Computed values

Q: What does DFT-HSE06 give for trigonal GaB3N3P (P3m1)?
A: The unit cell volume is 69.10 Å³ and the number of atoms in the cell is 8.

Task: estimate the DFT-r2SCAN result for hexagonal Mg3SbN (P6_3/mmc).
Answer: unit cell volume (Z = 2) 178.4 Å³

Q: What does DFT-PBEsol give for orthorhombic InGaSe2 (Pmn2_1)?
A: The unit cell volume (8 atoms) is 189.1 Å³.

Q: What does vdW-DF3-opt1 give for Mg4CuGa (I422)?
A: The unit cell volume is 223.3 Å³ and the number of formula units Z is 2.

Task: estimate the DFT-HSE06 result for rhombohedral W2CoPtSi2 (R-3m).
Answer: unit cell volume (hexagonal axes) 286.5 Å³ and number of atoms in the cell 18

Q: What does DFT-PBEsol give for rhombohedral Mg4SnSe5 (R-3m)?
A: The unit cell volume (hexagonal axes, 30 atoms) is 646.7 Å³ and the volume per atom is 21.56 Å³.

Task: estimate the PET-OMat-S (machine-learned potential) result for orthorhombic Hg2SSe (Pmc2_1).
Answer: cell volume 231.1 Å³ and number of atoms in the cell 8

Q: What does DFT-PBEsol give for orthorhombic HfGe3 (Cmcm)?
A: The volume of the conventional unit cell (16 atoms) is 283.9 Å³.

Task: estimate the DFT-r2SCAN result for tetragonal Cs2PtH4 (I4/mmm).
Answer: conventional cell volume (14 atoms) 340.2 Å³

Task: estimate the DFT-r2SCAN result for HfN2 (Pa-3).
Answer: cell volume V 133.7 Å³ and number of atoms in the cell 12

Q: What does r2SCAN+rVV10 give for trigonal Tl2Pb2Si2O7 (P-3m1)?
A: The unit cell volume (Z = 1) is 216.1 Å³.

Q: What does DFT-PBEsol give for rhombohedral Ti2CO (R-3m)?
A: The cell volume (hexagonal axes) is 117.3 Å³ and the number of formula units Z is 3.

Task: estimate the DFT-r2SCAN result for tetragonal Fe3B2 (P4/mbm).
Answer: cell volume 88.40 Å³ and number of formula units Z 2

Q: What does DFT-PBE give for rutile HfO2 (P42/mnm) (remark: doubtful)?
A: The conventional cell volume (Z = 2) is 77.32 Å³.

Q: What does DFT-r2SCAN give for cubic Y6HfS8 (Fm-3m)?
A: The unit cell volume (Z = 4) is 1314 Å³.

Task: estimate the PET-OMat-S (machine-learned potential) result for VPdAu (C2/c).
Answer: unit cell volume 182.4 Å³ and number of formula units Z 4

Task: estimate the GFN1-xTB (tight binding) result for NbSi7C8 (P3m1).
Answer: volume of the conventional unit cell (Z = 1) 185.6 Å³

Task: estimate the DFT-r2SCAN result for orthorhombic Cu6GaSi (Pmm2).
Answer: volume of the unit cell 94.96 Å³ and number of formula units Z 1

Task: estimate the DFT-PBEsol result for monoclinic BaIn2O4 (P2_1/m).
Answer: unit cell volume 218.3 Å³ and number of atoms in the cell 14

Q: What does DFT-r2SCAN give for Bi3AuSe2 (P-3m1)?
A: The unit-cell volume is 170.6 Å³ and the number of atoms in the cell is 6.

Q: What does PET-MAD-S 1.6 (machine-learned potential) give for monoclinic Y5ZrSb6 (C2/m)?
A: The conventional cell volume (24 atoms) is 692.4 Å³ and the volume per atom is 28.85 Å³.

Task: estimate the PET-OMat-S (machine-learned potential) result for antiperovskite Fe3GaN (Pm-3m).
Answer: cell volume V (Z = 1) 51.34 Å³ and volume per atom 10.27 Å³

Q: What does SOGGA give for naldrettite (Pd2Sb)?
A: The unit-cell volume (24 atoms) is 404.7 Å³.

Q: What does DFT-PBEsol give for Fe6PtNi (P4/mmm)?
A: The unit cell volume is 94.43 Å³ and the number of formula units Z is 1.

Q: What does r2SCAN+rVV10 give for monoclinic Au2SbAsTe2 (Cc)?
A: The conventional cell volume (Z = 4) is 624.5 Å³ and the volume per atom is 26.02 Å³.

Task: estimate the PET-OMat-S (machine-learned potential) result for monoclinic InGa2Al3N6 (Cm).
Answer: volume of the conventional unit cell (24 atoms) 283.8 Å³

Task: estimate the optB88-vdW result for CaC2-type lutetium dicarbide.
Answer: unit cell volume 76.80 Å³ and number of formula units Z 2

Q: What does r2SCAN+rVV10 give for orthorhombic Cs2Te2 (Pbam)?
A: The unit cell volume is 350.0 Å³ and the number of formula units Z is 2.

Q: What does DFT-r2SCAN give for Hf2MoPd (Fm-3m)?
A: The unit cell volume is 285.5 Å³ and the number of formula units Z is 4.

Task: estimate the DFT-PBEsol result for rhombohedral Ti3CoS6 (R-3).
Answer: cell volume (hexagonal axes) 467.5 Å³ and number of atoms in the cell 30

Q: What does optB88-vdW give for triclinic LiAgZnSiSe3Te (P1)?
A: The unit cell volume is 203.5 Å³, the number of formula units Z is 1 and the volume per atom is 25.43 Å³.

Task: estimate the DFT-PBEsol result for trigonal HfZrN2 (P321).
Answer: cell volume V (12 atoms) 152.2 Å³ and volume per atom 12.68 Å³